formula & symmetry & method & electron density of states mass [m_e] & effective density of conduction states at 300 K [per cm³] & distance to the next conduction band [eV] & hole mass [m_e] & hole density of states mass [m_e] & effective density of valence states at 300 K [per cm³] \\
\hline
Ba4Pt3O9 & P1, No. 1 & r2SCAN meta-GGA & 4.9 & 2.7e+20 & 0.01 & 6.0 & 6.4 & 4.1e+20 \\